First-principles data

| Compound | Symmetry | Case | Theory | Remark | Result | measured |
|---|---|---|---|---|---|---|
| Mg5CdZn4Sn2 | I4/mmm, #139 | under biaxial strain of +2.4% in the (001) plane | GGA-PBEsol | - | min. optical phonon freq. at Γ (imag. as negative) 27.23 cm⁻¹ | - |
| CsScP2S7 | C2, #5 | - | r²SCAN+rVV10 | - | elastic tensor component C44 4.2 GPa; elastic tensor component C55 9.4 GPa; elastic tensor component C66 15.6 GPa; elastic tensor component C15 1.6 GPa; elastic tensor component C25 -3.6 GPa; elastic tensor component C35 1.4 GPa | - |
| Ti2Rh | I4/mmm, #139 | under biaxial strain of -1% in the (100) plane | GGA-PBEsol | - | min. optical phonon freq. at Γ (imag. as negative) 180.6 cm⁻¹ | - |
| AgPdRhO4 | Imma, #74 | conduction-band electrons | HSE06 + spin-orbit coupling | - | thermopower at 600 K for a doping level of 1e+18 cm⁻³ -649 μV K⁻¹; thermopower at 600 K for a doping level of 1e+19 cm⁻³ -453 μV K⁻¹; thermopower at 600 K for a doping level of 1e+20 cm⁻³ -273 μV K⁻¹; thermopower at 600 K for a doping level of 1e+21 cm⁻³ -129 μV K⁻¹ | - |
| BaCu4TiO(PO4)4 | P4212, #90 | - | r²SCAN+U | - | mean local plus induced spin moment per Cu atom 1 Bohr magnetons | - |
| MgCdS2 | P-4m2, #115 | - | HSE | - | bulk modulus K 60 GPa | - |
| YN (100) (Fm-3m) on a TiS2 (0001) (P-3m1) substrate | - | - | r²SCAN+rVV10 with HSE06 band edges | - | valence band offset E_v(YN) − E_v(TiS2) -0.18 eV; conduction band offset E_c(YN) − E_c(TiS2) 0.27 eV | - |
| CaMgB14 | Imma | at 600 K | r²SCAN | - | phonon frequency below which 50% of the heat is carried 149 cm⁻¹; phonon frequency below which 90% of the heat is carried 453 cm⁻¹ | - |
| o-HfO2 | Pca21, #29 | Al_Hf-Mg_Hf associate | HSE | the host may rearrange around Al_Hf–Mg_Hf(0); the host may rearrange around Al_Hf–Mg_Hf(-1) | acceptor ionization energy (0/-) 1.08 eV; (0/-) defect level below the bottom of the conduction band 5.00 eV | - |
| LaZn2AlGe | P4/nmm, #129 | - | r²SCAN | - | average Bader volume per La atom 22.8 Å^3; average Bader volume per Zn atom 19.0 Å^3; average Bader volume per Al atom 14.3 Å^3; average Bader volume per Ge atom 22.9 Å^3 | - |
| Cr6O11 | P-1, #2 | - | r²SCAN+U+rVV10 | - | largest atomic magnetic moment 2.16 Bohr magnetons; magnetization 1.00 T; magnitude of the spin polarisation P at the Fermi energy 100 %; magnetic energy difference ΔE = E_other − E_FM (lowest-energy other order) 20 meV per magnetic atom | - |
| Cs3Al2F9 | P63/mmc | - | r²SCAN | - | Cs phonon band center 65 cm⁻¹; Al phonon band center 451 cm⁻¹; F phonon band center 300 cm⁻¹ | - |
| Cu3NbSe2S2 | Cmm2, #35 | - | r²SCAN | - | hole Fröhlich coupling constant 0.11; electron Fröhlich coupling constant 0.13 | - |
| AuPuO5 | P-1 | - | HSE | - | calculated band gap 1.4 eV | - |
| HfFeSi2(001) surface | Immm, #71 | top layer 2 Hf, then 2 Si | r²SCAN | - | vacuum work function 3.5 eV | - |
| AuSbS | P213 | - | r²SCAN | - | unscreened plasma frequency 3.03 eV; rms Fermi velocity ⟨v_F²⟩^(1/2) 3.49 ×10⁵ m/s; product of electrical resistivity ρ and carrier mean free path λ 21.1 ×10⁻¹⁶ Ω m² | - |
| CaMoF6 | C2/m, #12 | - | r²SCAN+U | - | n-type DOS effective mass 7.0 m0; conduction band effective density of states N_c at 300 K 4.6e+20 cm^-3; separation between the lowest conduction band and the next one of the same spin 1.07 eV; hole density-of-states effective mass 40 m0; N_V (300 K) 6.3e+21 cm^-3; energy separation to the next valence band of the same spin 0.00 eV | - |
| Sc3CuC4 | Immm, #71 | - | r²SCAN | - | Sc 3d electron count per atom (filled states) 1.8; centre of gravity of the occupied Sc 3d states with respect to the Fermi energy -2.96 eV; Cu 3d electron count per atom (filled states) 9.5; centre of gravity of the occupied Cu 3d states with respect to the Fermi energy -3.56 eV; C 2p electron count per atom (filled states) 3.4; centre of gravity of the occupied C 2p states with respect to the Fermi energy -4.59 eV | - |
| Ta4Pt5Zn | P4/mmm | - | r²SCAN | - | volume-normalised absorption cross-section of a small spherical particle in water over 400–700 nm 14 μm²/μm³; volume-normalised absorption cross-section of a small spherical particle in water over 700–1350 nm 4.1 μm²/μm³ | - |
| Ag3O | P-31m, #162 | - | HSEsol | - | calculated band gap 0.0 eV | - |
| Ni2GaSb | Pmn21, #31 | - | r²SCAN+rVV10 | - | average volume per atom 15 Å³ per atom | - |
| Ba3P6O6N8 | P-3 | Sm on Ba's site, site 1a at 0 0 0 | HSE | 4f levels left out | (+/-) defect level above the top of the valence band 3.45 eV; (+/-) defect level below the bottom of the conduction band 2.57 eV; (-/3-) defect level above the top of the valence band 3.95 eV; (-/3-) defect level below the bottom of the conduction band 2.08 eV | - |
| KCaF3 | Pm-3m | - | r²SCAN + spin-orbit coupling | - | electronic band gap at the r2SCAN+SOC level 7.13 eV | KCaF3 (Pnma): band gap 10.86 eV |
| RuAsO4 | I41md, #109 | - | r²SCAN | - | electronic DOS at the Fermi energy 0.088 per eV per atom | - |
| Nb2B | I4/mcm | - | PBEsol+DMFT at 600 K with a fixed double counting | - | spectral weight on magnetic ions normalised to the total at the poorer edge of the DMFT energy gap, assigned 0 if there is no gap or a broad band sets it 0.00 % | - |
| HfZr3S8 | R-3m, #166 | conduction-band electrons | HSE06 + spin-orbit coupling | - | thermopower at 300 K for a doping level of 1e+18 cm⁻³ -528 μV K⁻¹; thermopower at 300 K for a doping level of 1e+19 cm⁻³ -335 μV K⁻¹; thermopower at 300 K for a doping level of 1e+20 cm⁻³ -163 μV K⁻¹; thermopower at 300 K for a doping level of 1e+21 cm⁻³ -46 μV K⁻¹ | - |
| Sc5Co2PdIn2 | P4/mbm | - | r²SCAN | - | average Bader volume per Sc atom 12.0 Å^3; average Bader volume per Co atom 21.5 Å^3; average Bader volume per Pd atom 29.0 Å^3; average Bader volume per In atom 29.7 Å^3 | - |
| LaCrSeO6 | P-31c, #163 | absolute temperature 300 K | r²SCAN+U | - | phonon thermal conductivity (κ_ph) 7.1 W/(m K); κ_lat without phonon-isotope scattering 7.1 W/(m K); κ_L at 100 nm grain size 5.4 W/(m K); thermal diffusivity of the lattice 2.9 mm²/s; C_V per unit volume 2.41 MJ/(m³ K); C_v-weighted anharmonic phonon linewidth as % of frequency 1.1 | - |
| Pb7Se6Te | C2/m | - | LDA | doubtful: it includes the strain energy of another functional's geometry | heat of formation -0.5 eV atom⁻¹ | - |
| Y5Si4 | P41212 | (102) surface | r²SCAN | - | surface energy per unit area 1.3 J m-2 | - |
| VRh | P4/mmm, #123 | - | r²SCAN | - | V 3d electron count per atom (filled states) 3.8; centre of gravity of the occupied V 3d states with respect to the Fermi energy -1.91 eV; Rh 4d electron count per atom (filled states) 8.2; centre of gravity of the occupied Rh 4d states with respect to the Fermi energy -3.26 eV | - |
| NaInO2 | R3m, #160 | - | r²SCAN | - | average volume per atom 13 Å³ per atom | - |